Calculated properties

At the HSE06+SOC level, Cu2Ga2Te3S (C2) shows a undoped Seebeck coefficient (best conducting, 900 K) of -434 μV/K, a undoped Seebeck coefficient (second, 900 K) of -362 μV/K and a undoped Seebeck coefficient (third, 900 K) of -209 μV/K.

At the DFT (r2SCAN) level, ZrNi3 (R-3m) shows a states at the Fermi level of 0.29 per eV per atom.

At the HSE12 level, Ta₂V (I4/mmm) shows an elastic constant C13 of 168.7 GPa, an elastic constant C33 of 272.7 GPa, an elastic constant C44 of 35.87 GPa, a Poisson's ratio (Hill average) of 0.432, a longitudinal speed of sound in a polycrystal of 4.174 km/s and a transverse speed of sound in a polycrystal of 1.446 km/s.

At the r2SCAN+U level, the (001) surface of Ag2VF6 (P42/mnm) (ending in Ag over 2 F) shows a moment within spheres of topmost atoms (V) of 0.78 μB.